Calculated properties

compound  space group  functional  remark  result
monoclinic MnPS3  C2/m, No. 12  r2SCAN+rVV10  -  total magnetic moment per formula unit 0.00 μB
tetragonal Mn2RuZnC  P4/mmm, No. 123  vdW-DF2  not the ground state  magnetic moment 5.92 μB/formula unit